DFT results

Formula & Symmetry & Method & Volume [Å³ per atom] \\
\hline
intermetallic TiRuCu & Cmcm & r2SCAN & 13.6 \\